Task: estimate the r2SCAN result for PdIrSi (Pnma).
Answer: E_above_hull 21 meV/atom, cohesive energy E_c 5.92 eV/atom, density of states at the Fermi level 0.53 per eV per atom, unrenormalised electronic heat capacity coefficient 3.72 mJ/(mol K²), mass per unit volume 12.79 g/cm3 and formation energy with SOC -0.609 eV/atom

Q: What does r2SCAN+rVV10 give for Fe2KRbP2 (P4mm)?
A: The E_above_hull is 0.0 meV/atom, the cohesive energy E_c is 3.54 eV/atom, the density of states at the Fermi level is 0.53 per eV per atom, the unrenormalised electronic heat capacity coefficient is 7.50 mJ/(mol K²) and the mass per unit volume is 3.03 g/cm3.